DFT-r2SCAN predicts that the In 3d XPS peak of cubic ordered In0.875Al0.125Sb (space group F-43m, #216) (reference: indium, in space group 139) has an E_B referred to the valence-band maximum (VBM) of 444.10 eV, a core-level binding energy shift of 0.20 eV, an initial-state contribution to the core-level shift of -0.20 eV and a core-hole screening contribution to the binding energy shift of 0.40 eV.
full matrix elements in PBEsol, on HSE06's bands gives monoclinic Cd1 Cu2 S2 Si1 Te2 (space group C2, #5) an electron mobility μ_e (full matrix elements) of 870 cm² V⁻¹ s⁻¹.